r²SCAN run on FeCoAl12 (Amm2) finished: unscreened free-electron (Drude) plasma energy = 3.57 eV, lowest of the three principal unscreened plasma energies = 2.95 eV, lowest plasmon frequency = 17.42 eV, plasmonic FOM (−Re ε/Im ε) at 633 nm = 0.12, solar absorptance at zero transmittance = 33 %, T_lum (film thickness 10 nm) = 11 %
r²SCAN run on Ca8 In1 Pt2 (C2/m, monoclinic) finished: unscreened free-electron (Drude) plasma energy = 2.49 eV, lowest of the three principal unscreened plasma energies = 2.30 eV, lowest plasmon frequency = 9.68 eV, plasmonic FOM (−Re ε/Im ε) at 633 nm = 0.73, solar absorptance at zero transmittance = 40 %, T_lum (film thickness 10 nm) = 43 %
r²SCAN run on Au4 In3 Sb1 (Pmm2, orthorhombic) finished: unscreened free-electron (Drude) plasma energy = 6.45 eV, lowest of the three principal unscreened plasma energies = 5.27 eV, lowest plasmon frequency = 10.67 eV, plasmonic FOM (−Re ε/Im ε) at 633 nm = 1.2, solar absorptance at zero transmittance = 19 %, T_lum (film thickness 10 nm) = 18 %
r²SCAN run on Au1 Mg1 Y4 Zn2 (R-3m, rhombohedral) finished: unscreened free-electron (Drude) plasma energy = 3.38 eV, lowest plasmon frequency = 12.19 eV, solar absorptance at zero transmittance = 46 %, T_lum (film thickness 10 nm) = 27 %, width of the hyperbolic frequency range = 0.00 eV, interband ε_2 averaged over 800–2500 nm = 26
r²SCAN run on RhPtBi2 (P-3m1) finished: unscreened free-electron (Drude) plasma energy = 6.31 eV, lowest of the three principal unscreened plasma energies = 5.76 eV, lowest plasmon frequency = 13.99 eV, plasmonic FOM (−Re ε/Im ε) at 633 nm = 0.67, solar absorptance at zero transmittance = 31 %, T_lum (film thickness 10 nm) = 26 %
r²SCAN run on C2 Hf2 Zr1 (R-3m, rhombohedral) finished: unscreened free-electron (Drude) plasma energy = 3.57 eV, lowest of the three principal unscreened plasma energies = 3.06 eV, lowest plasmon frequency = 15.01 eV, solar absorptance at zero transmittance = 52 %, T_lum (film thickness 10 nm) = 30 %, width of the hyperbolic frequency range = 0.00 eV
r2SCAN+rVV10 run on Ca2IrZn (R3m) finished: unscreened free-electron (Drude) plasma energy = 4.13 eV, lowest of the three principal unscreened plasma energies = 4.01 eV, lowest plasmon frequency = 7.30 eV, plasmonic FOM (−Re ε/Im ε) at 633 nm = 0.19, solar absorptance at zero transmittance = 44 %, T_lum (film thickness 10 nm) = 32 %
r2SCAN+rVV10 run on S8 Sb1 Zr3 (R-3m, rhombohedral) finished: unscreened free-electron (Drude) plasma energy = 1.95 eV, lowest of the three principal unscreened plasma energies = 0.36 eV, lowest plasmon frequency = 0.70 eV, interband absorption onset energy = 1.07 eV, extent of the optically clear region above the plasmon energy = 0.37 eV, solar absorptance at zero transmittance = 71 %
r²SCAN run on Sc6 Se5 Zn1 (C2/m, monoclinic) finished: unscreened free-electron (Drude) plasma energy = 3.40 eV, lowest of the three principal unscreened plasma energies = 3.29 eV, lowest plasmon frequency = 17.90 eV, plasmonic FOM (−Re ε/Im ε) at 633 nm = 0.17, solar absorptance at zero transmittance = 54 %, T_lum (film thickness 10 nm) = 49 %
r²SCAN run on ScRh2Sb (Fm-3m) finished: unscreened free-electron (Drude) plasma energy = 4.27 eV, lowest plasmon frequency = 15.68 eV, solar absorptance at zero transmittance = 54 %, T_lum (film thickness 10 nm) = 33 %, interband ε_2 averaged over 800–2500 nm = 11
r²SCAN run on Cu1 Ga1 Mg1 Ni1 (F-43m, cubic) finished: unscreened free-electron (Drude) plasma energy = 7.49 eV, lowest plasmon frequency = 15.16 eV, plasmonic FOM (−Re ε/Im ε) at 633 nm = 0.19, solar absorptance at zero transmittance = 33 %, T_lum (film thickness 10 nm) = 42 %, interband ε_2 averaged over 800–2500 nm = 7.0
r²SCAN run on La3 P5 Zr1 (P6_3/mcm, hexagonal) finished: unscreened free-electron (Drude) plasma energy = 3.34 eV, lowest of the three principal unscreened plasma energies = 1.89 eV, lowest plasmon frequency = 15.42 eV, solar absorptance at zero transmittance = 56 %, T_lum (film thickness 10 nm) = 30 %, width of the hyperbolic frequency range = 0.15 eV